First-principles data

[r²SCAN] CsFeMnSb2 [Cmmm, orthorhombic]: largest atomic magnetic moment = 4.12 μ_B, saturation magnetisation μ_0M_s = 0.00 T, magnitude of the spin polarization at the Fermi level = 0.0 %, ferromagnetic stabilization energy relative to the lowest competing magnetic order = -195.6 meV per magnetic atom
[r2SCAN+rVV10] K2NiF4-type CoO4Sr2: largest atomic magnetic moment = 1.91 μ_B, saturation magnetisation μ_0M_s = 0.28 T, magnitude of the spin polarization at the Fermi level = 33 %
[r2SCAN+rVV10] CoFeH2O4 [Pm, monoclinic]: largest atomic magnetic moment = 3.74 μ_B, saturation magnetisation μ_0M_s = 0.00 T, ferromagnetic stabilization energy relative to the lowest competing magnetic order = -49 meV per magnetic atom
[r²SCAN] AsFe3Ga [P-6m2, hexagonal]: largest atomic magnetic moment = 2.79 μ_B, saturation magnetisation μ_0M_s = 1.24 T, magnitude of the spin polarization at the Fermi level = 36 %, ferromagnetic stabilization energy relative to the lowest competing magnetic order = 54.2 meV per magnetic atom